Simulation summary

BiOSe (I4/mmm) | r²SCAN+D4 | unit-cell volume (Z = 4) 245.0 Å³
Be2SeS (R3m) | HSE | unit-cell volume (hexagonal axes, 12 atoms) 187.7 Å³
Mg3Pb3Se5Te (P3m1) | r²SCAN | unit-cell volume 394.7 Å³ | number of atoms in the cell 12 | volume per atom 32.89 Å³
CrCuF6K (Pnma) | r²SCAN+U | unit-cell volume (Z = 4) 483.1 Å³ | volume per atom 13.42 Å³
AgF6RhTl2 (Fm-3m) | r²SCAN | unit-cell volume (40 atoms) 652.4 Å³ | volume per atom 16.31 Å³
Au2SrYZn2 (C2/m) | SOGGA11 | unit-cell volume (Z = 2) 293.7 Å³ | volume per atom 24.47 Å³
Mg3Sc (P63/mmc) | r²SCAN | unit-cell volume 205.2 Å³ | number of formula units Z 2
Mg2PdSr (Cmcm) | GGA-PBEsol | unit-cell volume (16 atoms) 392.8 Å³